Task: estimate the r2SCAN+U result for Li$_3$MgNi$_3$O$_8$ (P1, triclinic).
Answer: atomic volume 8.9 A^3/atom

Task: estimate the r2SCAN+D3(BJ) result for C$_{10}$H$_{10}$Cl$_6$IN$_2$P (C2/m, monoclinic).
Answer: atomic volume 14.6 A^3/atom

Task: estimate the r2SCAN+U+rVV10 result for PbMnIn2Br6 (P21/c).
Answer: atomic volume 31.4 A^3/atom

Task: estimate the r2SCAN result for Ba2LuOsO6 (Fm-3m).
Answer: atomic volume 14.3 A^3/atom

Task: estimate the r2SCAN result for K$_2$RuO$_2$F$_4$ (C2/m, monoclinic).
Answer: atomic volume 14.6 A^3/atom

Q: What does r2SCAN+rVV10 give for La6CoBi2 (Amm2)?
A: The atomic volume is 31.9 A^3/atom.

Task: estimate the r2SCAN result for Ag$_2$Au$_8$Ge (P4/mmm, tetragonal).
Answer: atomic volume 18.0 A^3/atom

Q: What does r2SCAN give for Mn$_2$Ru(CN)$_6$ (P-31m, trigonal)?
A: The atomic volume is 14.1 A^3/atom.

Q: What does EAM (force field) give for WMo$_2$Co$_2$ (I4mm, tetragonal)?
A: The atomic volume is 14.2 A^3/atom.

Task: estimate the PET-OMat-S (machine-learned potential) result for Cs$_2$AgBiBr$_6$ (Fm-3m, cubic) ((001) plane strained biaxially by +1.5%).
Answer: atomic volume 38.4 A^3/atom

Q: What does r2SCAN give for Sr2IrAuC (P4/mmm)?
A: The atomic volume is 23.1 A^3/atom.

Task: estimate the MACE-MPA-0+D3(BJ) (machine-learned potential) result for CdAl$_2$SnO$_6$ (P-3m1, trigonal).
Answer: atomic volume 11.6 A^3/atom